Calculations on Pt3CoGeSi3 (space group Pm, #6) with LAK yield a unit cell volume (8 atoms) of 118.1 Å³ and a volume per atom of 14.77 Å³.
Calculations on WMnMg2O6 (space group P-1, #2) with r2SCAN+U yield a unit cell volume of 225.4 Å³ and a number of atoms in the cell of 20.
With SevenNet-l3i5 (machine-learned potential), we obtain for Li2As3 (space group C2/m, #12) a conventional cell volume (Z = 4) of 453.2 Å³.
Calculations on SnZrTe4 (space group P-4m2, #115) with PBE yield a unit cell volume of 193.1 Å³, a number of atoms in the cell of 6 and a volume per atom of 32.19 Å³.
Calculations on La3FeRu2Co6 (space group C2/m) with r2SCAN+rVV10 yield a volume of the unit cell of 445.8 Å³, a number of atoms in the cell of 24 and a volume per atom of 18.57 Å³.
With r2SCAN, we obtain for Pd3La2Si (space group Pmm2, #25) a volume of the unit cell of 133.8 Å³ and a number of atoms in the cell of 6.
With PET-OMat-S (machine-learned potential), we obtain for NbW (space group Pm-3m, #221) a unit cell volume of 34.24 Å³, a number of atoms in the cell of 2 and a volume per atom of 17.12 Å³.
Calculations on Hg6S5Te (space group P3m1, #156) with Stillinger-Weber (force field) yield a cell volume V (Z = 1) of 315.7 Å³.
Calculations on AlLuCaO4 (space group C2, #5) with r2SCAN yield a cell volume V (28 atoms) of 309.7 Å³.
Calculations on LiNaO (space group Cmmm, #65) with HSE06 yield a cell volume of 149.9 Å³ and a number of formula units Z of 4.
Calculations on Ti2LiS4 (space group C2/m, #12) with r2SCAN+rVV10 yield a unit cell volume of 246.8 Å³ and a number of atoms in the cell of 14.
Calculations on AlIn3Sr3 (space group C2/m, #12) with r2SCAN yield a volume of the unit cell (28 atoms) of 907.2 Å³ and a volume per atom of 32.40 Å³.
Calculations on WTaHf2Te2 (space group P4mm, #99) with PBE yield a unit cell volume (Z = 1) of 140.8 Å³.
Calculations on Cd2Au2AsSb (space group P3m1) with MACE-MPA-0 (machine-learned potential) yield a volume of the unit cell of 138.7 Å³, a number of atoms in the cell of 6 and a volume per atom of 23.12 Å³.
With r2SCAN, we obtain for Zn56Mg7BaO64 (space group Cm, #8) a unit cell volume of 3057 Å³ and a number of atoms in the cell of 256.
Calculations on ordered Na0.5Li0.5C (space group Imm2, #44) with r2SCAN+D3(BJ) yield a unit cell volume of 117.8 Å³, a number of atoms in the cell of 8 and a volume per atom of 14.72 Å³.
Calculations on Rb4AgH5 (space group R-3m) with r2SCAN yield a unit cell volume (hexagonal axes, 30 atoms) of 656.3 Å³.
With PET-OMat-S (machine-learned potential), we obtain for MoHfN2 (space group Imm2, #44) a volume of the conventional unit cell of 177.3 Å³ and a number of formula units Z of 4.
Calculations on GeSi3C3Sn (space group R3m) with rev-vdW-DF2 yield a cell volume V (hexagonal axes) of 340.5 Å³ and a number of formula units Z of 3.
With LDA, we obtain for In4PN2Sb (space group P-4m2, #115) a cell volume V (Z = 1) of 171.2 Å³.
With r2SCAN+rVV10, we obtain for CrAs3Se6S2 (space group C2/m, #12) a cell volume V (Z = 2) of 528.3 Å³ and a volume per atom of 22.01 Å³.
With r2SCAN, we obtain for AuCa4Sb3 (space group Cc, #9) a cell volume V of 928.3 Å³ and a number of formula units Z of 4.
Calculations on Cd3Rh2 (space group P-3m1, #164) with MACE-MPA-0 (machine-learned potential) yield a volume of the unit cell of 99.72 Å³ and a number of formula units Z of 1.
Calculations on ordered ZnS0.5Se0.5 (space group R3m, #160) with PET-OMAD-S (machine-learned potential) yield a unit cell volume (hexagonal axes) of 249.0 Å³, a number of atoms in the cell of 12 and a volume per atom of 20.75 Å³.
With PBEsol, we obtain for CuSiF6 (space group R-3) a unit-cell volume (hexagonal axes) of 265.5 Å³ and a number of atoms in the cell of 24.
With optB88-vdW, we obtain for SnSi4Ge4C (space group Cm) a volume of the conventional unit cell (Z = 2) of 411.0 Å³.
With PET-OMAD-S (machine-learned potential), we obtain for In5P3As2 (space group Imm2) a unit-cell volume (20 atoms) of 529.8 Å³.
Calculations on NiCo2Si6 (space group P-3m1, #164) with r2SCAN+rVV10 yield a volume of the conventional unit cell (Z = 1) of 112.9 Å³.
With HSEsol, we obtain for RbCs2I3 (space group P4/mmm, #123) a conventional cell volume of 267.9 Å³, a number of atoms in the cell of 6 and a volume per atom of 44.65 Å³.
Calculations on Fe3Co2Pd (space group P4/mmm) with PET-OMat-S (machine-learned potential) yield a unit cell volume (6 atoms) of 73.67 Å³ and a volume per atom of 12.28 Å³.
With r2SCAN+D3(BJ), we obtain for NiTeBr (space group C2/m) a cell volume V (12 atoms) of 271.6 Å³.
With MACE-MPA-0 (machine-learned potential), we obtain for TaZrBa2O6 (space group Fm-3m, #225) a unit cell volume of 590.5 Å³ and a number of atoms in the cell of 40.